According to DFT-r2SCAN, Ca2ZnNi2 [Immm] ((100) biaxial strain, ε_∥ = +1.6%, ε_⊥ = 0) has a lowest optical phonon at the zone centre (negative if imaginary) of 82.41 cm⁻¹.
At the r²SCAN+U+rVV10 level, NaTlFe2Cl8 [C2/m] shows a hole mass (at 16° from [10−1]) of 7.2 m_e, a hole mass (along b) of 9.2 m_e and a hole mass (at 21° from [101]) of 21 m_e.
According to r²SCAN with spin–orbit coupling, NaCl-type SmBi (remark: The undoped crystal's own electrons and holes change the coefficient by 10 μV/K or more up to 10²¹ per cm³ at 300 K, up to 10²¹ at 600 K and up to 10²¹ at 900 K, and the second set's often at heavier doping and lower temperature too. Those values, of which some even have their sign reversed, hang on the overlap, and on giving electrons and holes the same relaxation time. r2SCAN can close a real gap. In the DFT code and without spin-orbit coupling, HSE06 gives these bands no gap) has a undoped carriers of each sign (300 K) of 5.6e+20 per cm³, a undoped carriers of each sign (600 K) of 5.7e+20 per cm³ and a undoped carriers of each sign (900 K) of 6.1e+20 per cm³.
At the r²SCAN with spin–orbit coupling level, LaMnCoGe2 [I-4m2] shows an orbital moments (spins along c, Co) of 0.078 μB and an orbital moments (spins along a, Co) of 0.068 μB.
According to r²SCAN+rVV10, Au2TcBr6 [C2/c] has a Curie Weiss temperature of -1.9 K.
At the r²SCAN+rVV10 with HSE06 band edges level, the IrP3(100)/tetragonal ZrO2(001) heterointerface shows a valence offset (film less substrate) of 4.86 eV and a conduction offset (film less substrate) of -0.14 eV.
At the DFT-r2SCAN level, Pt5Ni3 [I-4m2] (remark: doubtful) shows a formation energy of -0.09 eV/atom.
At the DFT-HSE06 level, Sc2Te3 (10-1) [P21/m] (terminated by Te over Te and Sc, from the bulk band edges) shows a surface electron affinity of 4.42 eV.
At the DFT-r2SCAN level, Ti3Ni2Zn3 [P-62m] shows a quadrupole coupling size (Ni) of 14.9 MHz, a highest NQR line (Ni) of 7.43 MHz, a field gradient Vzz (Zn) of -4.82 ×10²¹ V/m², a field gradient's asymmetry (Zn) of 0.91, a quadrupole coupling size (Zn) of 14.2 MHz and a highest NQR line (Zn) of 3.82 MHz.
At the r²SCAN+rVV10 with HSE06 band edges level, Ti(10-11)/tetragonal PbTiO3(100) (remark: this method failed a lab check: a barrier's change between two metals on one substrate) shows an electron barrier of 0.157 eV and a hole barrier of 2.70 eV.
According to DFT-HSE06, C4H4ClN3 [Cmce] has a calculated band gap of 3.39 eV.
At the r²SCAN+rVV10 with HSE06 band edges level, an antimony-on-aluminum antisite in Sr3AlSb3 [Cmce] shows a transition level above valence band (-1/-2) of 1.02 eV and a transition level below conduction band (-1/-2) of 0.01 eV.